With r²SCAN, we obtain for CaHf2F11 (Ibam) an energy above hull (E_hull) of 93 meV per atom, a cohesive energy of 5.49 eV atom⁻¹, a density of states at the Fermi level of 0.73 per eV per atom, a band value of the electronic specific heat coefficient of 24.1 mJ/(mol K²), a D_calc of 4.82 g/cm³ and a formation energy with SOC of -3.743 eV atom⁻¹. With PBEsol, harmonic, at constant volume, we obtain for monoclinic Ni₅Ge₃ (C2/c, no. 15) (element: Ge) a constant-volume heat capacity at 298 K (PBEsol, harmonic approximation) of 185.6 J/(mol K). Calculations on monoclinic Ni₅Ge₂ (C2/c, no. 15) with r²SCAN yield an energy above hull (E_hull) of 105 meV per atom, a cohesive energy of 4.58 eV atom⁻¹, a density of states at the Fermi level of 0.65 per eV per atom, a band value of the electronic specific heat coefficient of 10.71 mJ/(mol K²) and a D_calc of 9.13 g/cm³. With r²SCAN, we obtain for tetragonal RuRh₂In₄ (I4/mmm, no. 139) an energy above hull (E_hull) of 28 meV per atom, a cohesive energy of 4.19 eV atom⁻¹, a density of states at the Fermi level of 0.43 per eV per atom, a band value of the electronic specific heat coefficient of 7.14 mJ/(mol K²) and a D_calc of 9.88 g/cm³. Calculations on tetragonal CuGa₃P₂Se₂ (P4̄m2, no. 115) with r²SCAN yield an isochoric molar heat capacity at 50 K of 51.2 J/(mol K), an isochoric molar heat capacity at 100 K of 109.6 J/(mol K), an isochoric molar heat capacity at 200 K of 163.2 J/(mol K), an isochoric molar heat capacity at 298 K of 181.6 J/(mol K), an isochoric molar heat capacity at 600 K of 194.4 J/(mol K) and an isochoric molar heat capacity at 1000 K of 197.6 J/(mol K). With a learned potential, harmonic, at constant volume, without any electrons' part, on a structure that the potential relaxed and DFT didn't, we obtain for perovskite TlCrO₃ a harmonic phonon heat capacity at 298 K calculated with a machine-learned potential of 96.5 J/(mol K). With r²SCAN, we obtain for Dy2FeGa8 (P4/mmm) an energy above hull (E_hull) of 16 meV per atom, a density of states at the Fermi level of 0.32 per eV per atom, a band value of the electronic specific heat coefficient of 8.4 mJ/(mol K²), a D_calc of 7.93 g/cm³ and a total magnetic moment without the 4f contribution of 0.00 μB per formula unit. With r²SCAN, we obtain for tetragonal Sr₂PtZn₃Al₄ (P4̄m2, no. 115) an energy above hull (E_hull) of 84 meV per atom, a cohesive energy of 3.27 eV atom⁻¹, a density of states at the Fermi level of 0.43 per eV per atom, a band value of the electronic specific heat coefficient of 10.2 mJ/(mol K²), a D_calc of 5.49 g/cm³ and a formation energy with SOC of -0.458 eV atom⁻¹. With PBEsol+DMFT, we obtain for trigonal Sc₃Rh₂ (P3̄m1, no. 164) (lattice parameters set to Sc₃Pt₂ values) a Sommerfeld coefficient γ of 9.645 mJ/(mol K²). Calculations on tetragonal CaAc₂TlN (P4/mmm, no. 123) with r2SCAN+rVV10 yield an energy above hull (E_hull) of 0.0 meV per atom, a cohesive energy of 4.29 eV atom⁻¹, a density of states at the Fermi level of 0.18 per eV per atom, a band value of the electronic specific heat coefficient of 2.20 mJ/(mol K²), a D_calc of 8.40 g/cm³ and a formation energy with SOC of -0.908 eV atom⁻¹. With r²SCAN, we obtain for cubic Rh₆Ga₂B (Fm3̄m, no. 225) an energy above hull (E_hull) of 49 meV per atom, a cohesive energy of 5.33 eV atom⁻¹, a density of states at the Fermi level of 0.66 per eV per atom, a band value of the electronic specific heat coefficient of 13.95 mJ/(mol K²) and a D_calc of 10.64 g/cm³. With PBEsol+DMFT, we obtain for NbFePt2 (P4/mmm) (on the lattice of NbZnPt2) a Sommerfeld coefficient γ of 23.376 mJ/(mol K²). With r²SCAN, we obtain for hexagonal CaMg₆In₄ (P6̄m2, no. 187) an energy above hull (E_hull) of 54 meV per atom, a cohesive energy of 2.18 eV atom⁻¹, a density of states at the Fermi level of 0.31 per eV per atom, a band value of the electronic specific heat coefficient of 8.1 mJ/(mol K²) and a D_calc of 3.91 g/cm³. Calculations on monoclinic Ni₇Ag₄ (C2/m, no. 12) with PBEsol+DMFT yield a Sommerfeld coefficient γ of 184.6 mJ/(mol K²). With PBEsol+DMFT, we obtain for NbWAu8 (P4/m) (on the lattice of NbWPd8) a Sommerfeld coefficient γ of 25.27 mJ/(mol K²). With r²SCAN, we obtain for monoclinic ordered Ba₀.₅Sr₀.₂₅Ca₀.₂₅O (P2/m, no. 10) a vibrational contribution to the entropy at 50 K of 6.0 J/(mol K), a vibrational contribution to the entropy at 100 K of 19.8 J/(mol K), a vibrational contribution to the entropy at 200 K of 44.2 J/(mol K), a vibrational contribution to the entropy at 298 K of 61.6 J/(mol K), a vibrational contribution to the entropy at 600 K of 94.8 J/(mol K) and a vibrational contribution to the entropy at 1000 K of 120.0 J/(mol K). Calculations on orthorhombic K₂TeCl₅ (Cmcm, no. 63) with r2SCAN+rVV10 yield an energy above hull (E_hull) of 119 meV per atom, a cohesive energy of 2.82 eV atom⁻¹, a density of states at the Fermi level of 0.08 per eV per atom, a band value of the electronic specific heat coefficient of 1.44 mJ/(mol K²), a D_calc of 2.22 g/cm³ and a formation energy with SOC of -1.451 eV atom⁻¹. Calculations on tetragonal SrY₃Ag₄ (P4/mmm, no. 123) with r²SCAN yield an energy above hull (E_hull) of 49 meV per atom, a cohesive energy of 3.47 eV atom⁻¹, a density of states at the Fermi level of 0.66 per eV per atom, a band value of the electronic specific heat coefficient of 12.40 mJ/(mol K²) and a D_calc of 6.54 g/cm³. With r²SCAN, we obtain for perovskite-type TbRh₃B an energy above hull (E_hull) of 0.0 meV per atom, a density of states at the Fermi level of 0.61 per eV per atom, a band value of the electronic specific heat coefficient of 7.15 mJ/(mol K²), a D_calc of 10.91 g/cm³ and a total magnetic moment without the 4f contribution of 0.53 μB per formula unit. With r2SCAN+rVV10, we obtain for monoclinic Tl₃Mn₂ZrTe₆ (C2/m, no. 12) an energy above hull (E_hull) of 19 meV per atom, a cohesive energy of 3.49 eV atom⁻¹, a density of states at the Fermi level of 0.30 per eV per atom, a band value of the electronic specific heat coefficient of 8.4 mJ/(mol K²), a D_calc of 7.33 g/cm³ and a formation energy with SOC of -0.548 eV atom⁻¹. Calculations on RhInGa (P-62m) with r²SCAN yield an energy above hull (E_hull) of 96 meV per atom, a cohesive energy of 4.00 eV atom⁻¹, a density of states at the Fermi level of 0.29 per eV per atom, a band value of the electronic specific heat coefficient of 2.07 mJ/(mol K²) and a D_calc of 9.40 g/cm³. With r²SCAN, we obtain for orthorhombic FeNiB₂ (Amm2, no. 38) an energy above hull (E_hull) of 0.0 meV per atom, a cohesive energy of 5.69 eV atom⁻¹, a density of states at the Fermi level of 0.28 per eV per atom, a band value of the electronic specific heat coefficient of 2.64 mJ/(mol K²) and a D_calc of 7.10 g/cm³. Calculations on BaCu2O3 (Cmmm) with r²SCAN yield an isochoric molar heat capacity at 50 K of 27.6 J/(mol K), an isochoric molar heat capacity at 100 K of 66.6 J/(mol K), an isochoric molar heat capacity at 200 K of 108.0 J/(mol K), an isochoric molar heat capacity at 298 K of 126.0 J/(mol K), an isochoric molar heat capacity at 600 K of 142.8 J/(mol K) and an isochoric molar heat capacity at 1000 K of 147.0 J/(mol K). With r²SCAN, we obtain for Sc4SnSiC2 (P-6m2) an energy above hull (E_hull) of 76 meV per atom, a cohesive energy of 5.62 eV atom⁻¹, a density of states at the Fermi level of 0.20 per eV per atom, a band value of the electronic specific heat coefficient of 3.84 mJ/(mol K²), a D_calc of 4.20 g/cm³ and a formation energy with SOC of -0.711 eV atom⁻¹. With PBEsol+DMFT, we obtain for monoclinic CoPdAs₆ (C2/m, no. 12) a Sommerfeld coefficient γ of 11.664 mJ/(mol K²). Calculations on monoclinic Ba₃Zn₂P₄ (C2/m, no. 12) with r2SCAN+rVV10 yield an isochoric molar heat capacity at 50 K of 77.4 J/(mol K), an isochoric molar heat capacity at 100 K of 148.5 J/(mol K), an isochoric molar heat capacity at 200 K of 198.0 J/(mol K), an isochoric molar heat capacity at 298 K of 211.5 J/(mol K), an isochoric molar heat capacity at 600 K of 221.4 J/(mol K) and an isochoric molar heat capacity at 1000 K of 223.2 J/(mol K). Calculations on trigonal SnIrTeSe₆ (P3̄1c, no. 163) with PET-MAD, harmonic, on a structure that the potential relaxed and DFT didn't yield an ω_upper/ω_lower of the lowest phonon gap (MLIP, 1 if none) of 1, a zero-point vibrational energy (ZPVE) from a machine-learning interatomic potential of 24.5 meV per atom and a vibrational entropy at 298 K by a learned potential of 353.7 J/(mol K). With PBEsol+DMFT, we obtain for orthorhombic Co₂PtSiGe (Amm2, no. 38) (4 GPa) a Sommerfeld coefficient γ of 17.550 mJ/(mol K²). With r2SCAN+U, we obtain for CaFeO3 (P21/c) an energy above hull (E_hull) of 0.0 meV per atom, a density of states at the Fermi level of 0.06 per eV per atom, a band value of the electronic specific heat coefficient of 0.70 mJ/(mol K²) and a D_calc of 4.46 g/cm³. With r²SCAN, we obtain for monoclinic PdGe₁₄Si₁₇ (Pm, no. 6) an energy above hull (E_hull) of 62 meV per atom, a cohesive energy of 4.27 eV atom⁻¹, a density of states at the Fermi level of 0.09 per eV per atom, a band value of the electronic specific heat coefficient of 7.0 mJ/(mol K²) and a D_calc of 3.93 g/cm³. Calculations on cubic NpPu₃S₄ (Pm3̄m, no. 221) with r²SCAN yield an energy above hull (E_hull) of 20 meV per atom, a cohesive energy of 5.37 eV atom⁻¹, a density of states at the Fermi level of 0.78 per eV per atom, a band value of the electronic specific heat coefficient of 14.72 mJ/(mol K²), a D_calc of 10 g/cm³ and a formation energy with SOC of -2.061 eV atom⁻¹. Calculations on full-Heusler Ru₂TiSi with r²SCAN yield a vibrational contribution to the entropy at 50 K of 2.8 J/(mol K), a vibrational contribution to the entropy at 100 K of 18.8 J/(mol K), a vibrational contribution to the entropy at 200 K of 60.4 J/(mol K), a vibrational contribution to the entropy at 298 K of 93.2 J/(mol K), a vibrational contribution to the entropy at 600 K of 158.8 J/(mol K) and a vibrational contribution to the entropy at 1000 K of 208.4 J/(mol K).